DFT results

* ordered In0.5Ga0.5N in P3m1, no. 156: r2SCAN cell volume V 54.26 Å³, number of atoms in the cell 4
* KBiClF6 in Cm, no. 8: r2SCAN unit cell volume 766.4 Å³, number of formula units Z 4
* LiMg6CrO8 in P4/mmm, no. 123: PBE unit cell volume 150.7 Å³, number of formula units Z 1
* B1 titanium carbide: OFR2 unit cell volume 80.48 Å³, number of atoms in the cell 8, volume per atom 10.06 Å³